compound	space group	system	method	remark	formation energy with the Fermi level at midgap [eV]
sarabauite (CaSb<sub>10</sub>O<sub>10</sub>S<sub>6</sub>)	-	substitutional Eu on the Ca site, growth conditions most conducive to defect formation	r2SCAN with HSE06 band edges	The perfect crystal gains by a distortion that a defect or a carrier set off in another calculation, so it is probably unstable at 0 K, and these numbers are for the undistorted form	-0.03
pseudobrookite MgTi<sub>2</sub>O<sub>5</sub>	-	Mg interstitial, growth conditions most conducive to defect formation	r2SCAN with HSE06 band edges	further charges may be stable	-1.69
orthorhombic BaSiN<sub>2</sub>	Cmce	Si-site vacancy, growth conditions most conducive to defect formation	r2SCAN with HSE06 band edges	-	4.87
monoclinic Cu<sub>2</sub>CdGeTe<sub>2</sub>S<sub>2</sub>	C2	Cd-site vacancy, growth conditions most conducive to defect formation	r2SCAN with HSE06 band edges	-	0.76
rock-salt MgS	Fm-3m	substitutional Cl on the S site, growth conditions most conducive to defect formation	r2SCAN with HSE06 band edges	further charges may be stable	-0.50
orthorhombic SiAs<sub>2</sub>	-	substitutional Ge on the As site, 4h site at (0.1, 0.61, 0.5), under the most favorable growth conditions for the defect	r2SCAN+rVV10 with HSE06 band edges	-	0.64
orthorhombic SrCaSi	Pnma	Sr on the Ca site, growth conditions most conducive to defect formation	r2SCAN with HSE06 band edges	-	0.06
CaAs2O6	P-31m	Ca vacancy, in the growth that favours it most	r2SCAN with HSE06 band edges	-	2.10